| Formula | Space group | Case | observed | Theory | Remark | Formation energy per atom [eV atom⁻¹] |
|---|---|---|---|---|---|---|
| B$_{2}$TaZr | Pmc2$_{1}$, #26 | non-spin-polarized | - | DFT-r2SCAN | - | -0.8 |
| MnTaO4 | P21/c | - | - | DFT-r2SCAN | - | -2.6 |
| CsO$_{5}$PdRbTe | Pmmn, #59 | - | - | DFT-r2SCAN | - | -1.3 |
| beta1-PdZn | - | - | - | r²SCAN+rVV10 | - | -0.6 |
| Ni2B | Fddd | - | Ni2B (tetragonal, I4/mcm): formation enthalpy = -63.8 kJ/mol (298 K) | DFT-r2SCAN | - | -0.3 |
| Na<sub>2</sub>CoSn<sub>5</sub> | No. 5 | - | - | DFT-r2SCAN | - | 0.0 |
| BaPb2Te3 | P-3m1 | - | - | DFT-PBEsol | - | -0.8 |
| K$_{2}$Li$_{14}$O$_{14}$Zr$_{3}$ | Immm, #71 | - | - | DFT-r2SCAN | - | -2.5 |
| copper barium tin sulfide | P3$_{1}$21, #152 | - | - | DFT-r2SCAN | - | -1.0 |
| Ti2MnFePt4 | Cmmm | - | - | DFT-PBEsol | - | -0.7 |
| Cd$_{3}$In$_{4}$Mg$_{4}$Zn | P$\bar{4}$3m, #215 | - | - | optB88-vdW | doubtful: it includes the strain energy of another functional's geometry | 0.0 |
| PtFe2 | Fm-3m | - | - | DFT-PBEsol | - | 0.5 |